Ba₃Sc₂Cu₂O₅Te₂ in I4/mmm, No. 139 was studied in GGA-PBEsol, where its cell volume per atom equals 18.0 A^3/atom.
HfWSi₂C₄ in P3m1, No. 156 was studied in HISS, where its cell volume per atom equals 12.1 A^3/atom.